With HSE06 hybrid DFT, we obtain for a (0 0 1) slab of V2TiMoO8 (space group Immm, orthorhombic) (9.8 Å film) a valence band maximum below the vacuum level of 5.5 eV.